The 2p core orbital of phosphorus in orthorhombic CsH₂PO₂ (cesium hypophosphite) (Pnma, no. 62) (reference: CoP, in space group 62) was studied in r2SCAN, where its BE relative to the VBM equals 130.16 eV, its shift in binding energy equals 0.66 eV, its initial-state shift equals -2.38 eV and its final-state relaxation component of ΔBE equals 3.04 eV.

Within HSE06, the 3d5/2 core orbital of arsenic in chalcopyrite cadmium germanium arsenide (I4̄2d, no. 122) is found to have a BE relative to the VBM of 40.20 eV.